First-principles data

Within r2SCAN+rVV10, C14H10O6U in #12 is found to have an energy above the convex hull of 181 meV atom⁻¹, a cohesive energy per atom of 5.59 eV per atom, a crystal density of 2.60 g cm⁻³ and a ΔH_f (incl. SOC) of -0.615 eV per atom. triclinic boric acid was studied in r2SCAN+rVV10, where its effective electron mass at 4° to the a* axis equals 0.54 m_0, its m_e* at 18° from c equals 0.59 m_0 and its electron mass 13° off the [011] direction equals 0.60 m_0. Within r2SCAN+rVV10, AuSbSe in #8 is found to have a V/N of 24.4 Å³ per atom. Within r2SCAN + SOC, beta-indium monoselenide in #194 (remark: The undoped crystal's own electrons and holes change the coefficient by 10 μV/K or more up to 10¹⁸ per cm³ at 900 K, and the second set's often at heavier doping and lower temperature too. Those values hang on the gap, and on giving electrons and holes the same relaxation time. r2SCAN usually makes a gap too narrow. HSE06 gives these bands a gap of 1.18 eV) is found to have an undoped a-axis Seebeck coefficient at 600 K of -645 μV K⁻¹, an undoped a-axis Seebeck coefficient at 900 K of -437 μV K⁻¹ and a Seebeck coefficient along c at zero doping and T = 600 K of -36 μV K⁻¹. BaZnAuGa2 in #44 was studied in HSE06, where its density of states within about 0.2 eV of the Fermi energy equals 0.387 states/eV per atom. Cu3Al2(SeO3)6 in #14 was studied in r2SCAN, where its enthalpy of formation equals -1.23 eV per atom. Within r2SCAN, W3CrB3 in #63 is found to have a bulk elastic modulus of 349 GPa. YAlGeO5 in #55 was studied in r2SCAN, where its crystal density equals 5.27 g cm⁻³, its decomposition energy (negative if stable) equals -19 meV atom⁻¹ and its cohesive energy per atom equals 6.24 eV per atom.